Calculated properties

We ran r²SCAN+rVV10 on a-Ge–Sb–Te–Se (7 at.% Ge, 23 at.% Sb, 24 at.% Te and 46 at.% Se) (remark: a learned potential made the glass) and found that its phonon contribution to the entropy at room temperature is 5.51 k_B per atom and its energy of zero-point motion is 21.6 meV/atom.
We ran DFT-r2SCAN on LaGa2Al (Ama2) and found that its energy above the convex hull is 68 meV/atom, its cohesive energy of the solid is 3.90 eV/atom, its density of states at the Fermi level is 0.31 per eV per atom, its bare electronic specific heat coefficient γ is 2.92 mJ/(mol K²) and its ρ_calc is 5.80 g/cm³.
We ran DFT-r2SCAN on orthorhombic Pd2GaBi (No. 59) and found that its energy above the convex hull is 69 meV/atom, its cohesive energy of the solid is 3.75 eV/atom, its density of states at the Fermi level is 0.38 per eV per atom, its bare electronic specific heat coefficient γ is 3.56 mJ/(mol K²), its ρ_calc is 10.59 g/cm³ and its ΔHf (incl. SOC) is -0.385 eV/atom.
We ran r²SCAN+rVV10 on orthorhombic FrCuAmS3 (No. 63) and found that its energy above the convex hull is 0.0 meV/atom, its density of states at the Fermi level is 0.41 per eV per atom, its bare electronic specific heat coefficient γ is 5.82 mJ/(mol K²), its ρ_calc is 6.50 g/cm³ and its ΔHf (incl. SOC) is -1.414 eV/atom.
When CuAl with Pt on 5 of 10 Cu sites and Zn on 2 of 10 Al sites is calculated with DFT-r2SCAN (remark: it fails the test of stability), the relative formation volume is 0.549 %, the ΔfH is -0.645 eV/atom and the energy above competing phases is 0.074 eV/atom.
We ran r²SCAN+rVV10 on orthorhombic Sr2CaTe3 (No. 71) and found that its vib. entropy (50 K) is 42.0 J/(mol K), its vib. entropy (100 K) is 111.6 J/(mol K), its vib. entropy (200 K) is 204.6 J/(mol K), its vib. entropy (298 K) is 262.2 J/(mol K), its vib. entropy (600 K) is 365.4 J/(mol K) and its vib. entropy (1000 K) is 441.6 J/(mol K).
When tetragonal Mn5Co4Ru (No. 123) is calculated with DFT-r2SCAN, the energy above the convex hull is 57 meV/atom, the cohesive energy of the solid is 4.26 eV/atom, the density of states at the Fermi level is 0.69 per eV per atom, the bare electronic specific heat coefficient γ is 16.2 mJ/(mol K²) and the ρ_calc is 8.54 g/cm³.
When tetragonal Y5AgAl4 (No. 123) is calculated with DFT-r2SCAN, the energy above the convex hull is 33 meV/atom, the cohesive energy of the solid is 4.20 eV/atom, the density of states at the Fermi level is 0.52 per eV per atom, the bare electronic specific heat coefficient γ is 12.4 mJ/(mol K²) and the ρ_calc is 4.66 g/cm³.